Computed values

Task: estimate the r2SCAN+rVV10 result for AgHgCl₄ (space group P2₁/c, No. 14).
Answer: in-plane electron mass 2.0 m₀, m*_DOS (electrons) 5.1 m₀, conduction band effective density of states Nc at 300 K 2.9e+20 per cm³, energy offset of the next same-spin conduction band 3.26 eV, valence-band hole effective mass 2.3 m₀ and hole eff. mass (in-plane) 1.5 m₀

Q: What does r2SCAN+U give for Ni₂MnPtO₈ (space group P2/m, No. 10) (calculated at 300 K)?
A: The median phonon group velocity (heat-carrying modes, minimum-κ direction) is 2.0 km s⁻¹ and the median phonon lifetime (heat-carrying modes, minimum-κ direction) is 11 ps.